r²SCAN, averaged at 300 K predicts that potassium metagermanate (Cmc2<sub>1</sub>) has a ⟨m<sub>h</sub>*⟩ of 20.098 m_e.
PBEsol predicts that vacancy-ordered double perovskite Rb2WCl6 (Fm-3m) has a frequency of the lowest Γ-point optical mode (negative values denote imaginary frequencies) of 54.33 cm-1.
r²SCAN+U predicts that Mg<sub>4</sub>MnO<sub>5</sub> (R-3m) has a J<sub>s</sub> of 0.00 T and an energy by which FM order is favored over the best competing order of -55 meV per magnetic atom.
r²SCAN+rVV10 predicts that Sr<sub>3</sub>SnBr<sub>4</sub>F<sub>4</sub> (P4mm) has a magnetic moment per atom of 0.00 μ_B/atom.